First-principles data

CuAu5Zn6 (Immm) by r2SCAN => copper 3d occupation number per atom 9.8, EF-referenced center of mass of the occupied Cu 3d partial DOS -3.15 eV, gold 5d occupation number per atom 9.8, EF-referenced center of mass of the occupied Au 5d partial DOS -5.23 eV, zinc 3d occupation number per atom 10, EF-referenced center of mass of the occupied Zn 3d partial DOS -7.91 eV
ordered ZnSe0.8S0.2 (R3m), sulfur-on-zinc antisite (SZn), position 3a, x/a = 0, y/b = 0, z/c = 0.6 by r2SCAN with HSE06 band edges => number of unpaired spins in charge state +2 0.00, number of unpaired spins in charge state +1 1, number of unpaired spins in charge state 0 0.00, number of unpaired spins in charge state -1 1, number of unpaired spins in charge state -2 0.00
ScFeC2 (P4/nmm) by r2SCAN => reflectivity for light of wavelength 450 nm 43 %, reflectivity for light of wavelength 550 nm 50 %, reflectivity for light of wavelength 633 nm 50 %, reflectivity for light of wavelength 650 nm 50 %
ScInSe2 (P6_3/mmc) by PBEsol => formation energy -1.19 eV per atom
Au3Bi (P63/mmc) by r2SCAN => formation energy 0.07 eV per atom
Ag2CdSiTe4 (I-42m) by HSE06 + SOC => S_undoped(600 K) -486 μV K⁻¹, S_undoped(900 K) -321 μV K⁻¹
ZnNi4O8 (R-3m) by r2SCAN+U (remark: without LO-TO splitting) => highest phonon wavenumber at q = 0 (without LO–TO splitting) 659 1/cm
4H-silicon carbide (P6_3mc), boron-on-carbon substitution (BC) by HSE06 => ε(0/1+) − Ev 0.09 eV, Ec − ε(0/1+) 3.05 eV, ε(1−/0) − Ev 0.60 eV, Ec − ε(1−/0) 2.54 eV; vs measured: SiC (4H, P63mc): defect level above the valence band = 280 meV, or 0.28 eV (for B, acceptor, hexagonal site), defect level above the valence band = 0.3 eV (for B, acceptor)
YMg2Ti3S8 (R-3m) by r2SCAN => electron effective mass 2.10 m_0
RbRuCl6 (Cccm) by r2SCAN+rVV10 => net spin moment 0.00 μ_B/atom
hexagonal lanthanum oxide, fluorine-vacancy pair (FO–VLa) by r2SCAN (remark: the host may rearrange around F_O–v_La(0); F_O–v_La can rearrange into a lower defect) => metastable ε(1−/0) − Ev 0.97 eV
SrGe2B2O8 (Pnma) by r2SCAN => Fröhlich coupling constant α for electrons 2.32, electron-polaron binding energy Eb 162 meV, electron polaron mass 0.83 m_0, hole Fröhlich coupling constant 12.4, average ħω_LO 68 meV
zinc indium telluride (P-42m) by r2SCAN+rVV10 => bulk modulus B 35 GPa
iron monoboride(001) (Cmcm), top layer half a layer of FeB, then FeB by r2SCAN => mean in-plane tensile surface stress 2.5 N/m
Bi2PdO4 (P4/ncc) by HSE06 + SOC => S_undoped(900 K) -53 μV K⁻¹
AgHg2AlTe4 (I-42m) by HSE06 + SOC => intrinsic a-axis conductivity per unit relaxation time (σa/τ) at T = 600 K 0.0027 ×10¹⁸ per Ω m s, intrinsic a-axis conductivity per unit relaxation time (σa/τ) at T = 900 K 0.053 ×10¹⁸ per Ω m s, σc/τ (undoped, 600 K) 0.0025 ×10¹⁸ per Ω m s, σc/τ (undoped, 900 K) 0.048 ×10¹⁸ per Ω m s